| Crystal | Space group | Case | Theory | Result | experiment |
|---|---|---|---|---|---|
| Sc5CAs3 | P63/mcm | - | r2SCAN meta-GGA | crystallographic density D$_{x}$ 4.81 g/cm3; energy above the lowest-energy combination of other phases 52 meV atom⁻¹; cohesive energy E$_{c}$ 5.26 eV/atom; electronic DOS g(E$_{F}$) 0.54 per eV per atom | - |
| IrTe$_{3}$ | R-3c | - | rev-vdW-DF2 | crystallographic density D$_{x}$ 9.51 g/cm3; energy above the lowest-energy combination of other phases 27 meV atom⁻¹; electronic DOS g(E$_{F}$) 0.40 per eV per atom | IrTe3 (phase not stated): density 9.5 g/cm³ (298 K) |
| HfTiSb | I4/mmm | - | r2SCAN+rVV10 | crystallographic density D$_{x}$ 9.67 g/cm3; cohesive energy E$_{c}$ 5.41 eV/atom; electronic DOS g(E$_{F}$) 0.543 per eV per atom | - |
| TlBiS$_{2}$ | R3m | - | r2SCAN meta-GGA | crystallographic density D$_{x}$ 7.18 g/cm3; energy above the lowest-energy combination of other phases 12 meV atom⁻¹; cohesive energy E$_{c}$ 3.05 eV/atom | - |
| TiTa$_{4}$N$_{5}$ | P6$_{3}$/mmc | - | r2SCAN meta-GGA | crystallographic density D$_{x}$ 13.31 g/cm3; energy above the lowest-energy combination of other phases 44 meV atom⁻¹; cohesive energy E$_{c}$ 7.48 eV/atom; electronic DOS g(E$_{F}$) 0.17 per eV per atom | - |
| MgPt(BO3)2 | R-3 | - | r2SCAN meta-GGA | crystallographic density D$_{x}$ 6.07 g/cm3; cohesive energy E$_{c}$ 5.81 eV/atom | - |
| YMgPd | P-62m | - | DFT (PBE) | crystallographic density D$_{x}$ 5.55 g/cm3; energy above the lowest-energy combination of other phases -25 meV atom⁻¹; cohesive energy E$_{c}$ 3.82 eV/atom; electronic DOS g(E$_{F}$) 0.89 per eV per atom | - |
| BaTiO$_{3}$ | P6$_{3}$/mmc | - | r2SCAN meta-GGA | crystallographic density D$_{x}$ 5.70 g/cm3; cohesive energy E$_{c}$ 6.42 eV/atom | BaTiO3 (phase II): density 6.02 g/cm³ (calculated density, as from X-ray cell) |
| Fe$_{2}$OF$_{4}$·4H$_{2}$O | Immm | - | r2SCAN+U+rVV10 | crystallographic density D$_{x}$ 2.38 g/cm3; energy above the lowest-energy combination of other phases 44 meV atom⁻¹ | - |
| ScCoAl$_{5}$ | P4/mmm | - | r2SCAN meta-GGA | crystallographic density D$_{x}$ 3.55 g/cm3; energy above the lowest-energy combination of other phases -4 meV atom⁻¹; cohesive energy E$_{c}$ 4.29 eV/atom; electronic DOS g(E$_{F}$) 0.30 per eV per atom | - |
| tetragonal Na3SbS4 | P-421c | - | r2SCAN meta-GGA | crystallographic density D$_{x}$ 2.84 g/cm3; energy above the lowest-energy combination of other phases -15 meV atom⁻¹; cohesive energy E$_{c}$ 3.14 eV/atom | - |
| RuTeSe | Pmn2$_{1}$ | - | r2SCAN meta-GGA | crystallographic density D$_{x}$ 8.20 g/cm3; energy above the lowest-energy combination of other phases 26 meV atom⁻¹; cohesive energy E$_{c}$ 4.13 eV/atom | - |
| BaHfS$_{3}$ | I4/mcm | - | r2SCAN+rVV10 | crystallographic density D$_{x}$ 5.63 g/cm3; energy above the lowest-energy combination of other phases -25 meV atom⁻¹; cohesive energy E$_{c}$ 5.79 eV/atom | - |
| NiCrO$_{4}$ | Cmcm | - | r2SCAN+rVV10 | crystallographic density D$_{x}$ 4.35 g/cm3; energy above the lowest-energy combination of other phases -90 meV atom⁻¹; cohesive energy E$_{c}$ 5.03 eV/atom | - |
| HfRhPd2 | P4/mmm | - | r2SCAN meta-GGA | crystallographic density D$_{x}$ 13.24 g/cm3; energy above the lowest-energy combination of other phases 24 meV atom⁻¹; cohesive energy E$_{c}$ 5.82 eV/atom; electronic DOS g(E$_{F}$) 0.73 per eV per atom | - |
| NbWO$_{2}$Cl$_{4}$ | Cm | - | r2SCAN+rVV10 | crystallographic density D$_{x}$ 4.81 g/cm3; energy above the lowest-energy combination of other phases -14 meV atom⁻¹; cohesive energy E$_{c}$ 5.10 eV/atom; electronic DOS g(E$_{F}$) 0.18 per eV per atom | - |
| FrBiF6 | Fm-3m | - | r2SCAN meta-GGA | crystallographic density D$_{x}$ 3.50 g/cm3; energy above the lowest-energy combination of other phases 37 meV atom⁻¹ | - |
| TaMoSe | P4/nmm | - | optB86b-vdW | crystallographic density D$_{x}$ 10.77 g/cm3; energy above the lowest-energy combination of other phases 150 meV atom⁻¹; electronic DOS g(E$_{F}$) 0.61 per eV per atom | - |
| Ca$_{7}$N | C2/m | - | r2SCAN+rVV10 | crystallographic density D$_{x}$ 1.79 g/cm3; cohesive energy E$_{c}$ 2.85 eV/atom; electronic DOS g(E$_{F}$) 0.77 per eV per atom | - |
| Ba$_{2}$SrWO$_{6}$ | Fm-3m | - | r2SCAN meta-GGA | crystallographic density D$_{x}$ 6.68 g/cm3; energy above the lowest-energy combination of other phases 23 meV atom⁻¹; cohesive energy E$_{c}$ 6.06 eV/atom | - |
| VMoO4F2 | P21/m | - | r2SCAN+rVV10 | crystallographic density D$_{x}$ 4.32 g/cm3; cohesive energy E$_{c}$ 5.48 eV/atom; electronic DOS g(E$_{F}$) 0.165 per eV per atom | - |
| MnCoRuSb | F-43m | - | r2SCAN meta-GGA | crystallographic density D$_{x}$ 9.79 g/cm3; cohesive energy E$_{c}$ 4.38 eV/atom; electronic DOS g(E$_{F}$) 0.32 per eV per atom | - |
| HfRe | Pm-3m | - | DFT (PBE) | crystallographic density D$_{x}$ 17.18 g/cm3; energy above the lowest-energy combination of other phases 27 meV atom⁻¹; cohesive energy E$_{c}$ 7.40 eV/atom; electronic DOS g(E$_{F}$) 0.69 per eV per atom | - |
| Cs$_{4}$PbF$_{6}$ | R-3c | - | DFT (PBEsol) | crystallographic density D$_{x}$ 5.28 g/cm3 | - |
| Ni$_{3}$CdN | Pm-3m | ε$_{biax}$ = +1% in the (001) plane | DFT (PBEsol) | crystallographic density D$_{x}$ 9.073 g/cm3; mean nearest-neighbor separation 2.057 Å; shortest N nearest-neighbour distance 1.882 Å; first-shell N bond distance (max.) 1.917 Å; strain component in the direction normal to (001) -0.857 % | - |
| Ir3Se8 | R-3 | - | r2SCAN meta-GGA | crystallographic density D$_{x}$ 9.22 g/cm3; energy above the lowest-energy combination of other phases -14 meV atom⁻¹; cohesive energy E$_{c}$ 4.14 eV/atom; electronic DOS g(E$_{F}$) 0.38 per eV per atom | - |
| Ni2PdBe2 | I4/mmm | - | r2SCAN meta-GGA | crystallographic density D$_{x}$ 8.02 g/cm3; energy above the lowest-energy combination of other phases 57 meV atom⁻¹; cohesive energy E$_{c}$ 4.57 eV/atom; electronic DOS g(E$_{F}$) 0.46 per eV per atom | - |
| LuY2H4 | R-3m | - | r2SCAN meta-GGA | crystallographic density D$_{x}$ 5.85 g/cm3; energy above the lowest-energy combination of other phases 27 meV atom⁻¹; cohesive energy E$_{c}$ 3.79 eV/atom; electronic DOS g(E$_{F}$) 0.36 per eV per atom | - |
| Na2TaIrSb2 | P-4m2 | - | r2SCAN+rVV10 | crystallographic density D$_{x}$ 8.19 g/cm3; cohesive energy E$_{c}$ 4.24 eV/atom; electronic DOS g(E$_{F}$) 0.48 per eV per atom | - |
| hexagonal GdPdAl | - | - | r2SCAN meta-GGA | crystallographic density D$_{x}$ 7.97 g/cm3; energy above the lowest-energy combination of other phases 8 meV atom⁻¹; cohesive energy E$_{c}$ 4.76 eV/atom; electronic DOS g(E$_{F}$) 0.54 per eV per atom | - |
| TiTaNb$_{3}$Os$_{3}$ | Pmma | - | r2SCAN meta-GGA | crystallographic density D$_{x}$ 13.96 g/cm3; cohesive energy E$_{c}$ 7.48 eV/atom; electronic DOS g(E$_{F}$) 0.30 per eV per atom | - |
| anatase TiO$_{2}$ | I4$_{1}$/amd | - | DFT (PBE) | crystallographic density D$_{x}$ 3.79 g/cm3; energy above the lowest-energy combination of other phases 6 meV atom⁻¹; cohesive energy E$_{c}$ 6.89 eV/atom | density 3.9 g/cm³ (anatase, specific gravity), cohesive energy 6.5625 eV per atom (anatase, 0 K) |